DFT results

Y$_2$Pt$_3$AlSi$_4$ (P$\bar{4}$m2); DFT (r2SCAN); modulus of rigidity (G): 51.9 GPa; Young's modulus: 140 GPa; Poisson's ratio ν: 0.35; crystal density: 8.73 g/cm3; bulk modulus: 150 GPa; Ranganathan–Ostoja-Starzewski anisotropy index: 0.75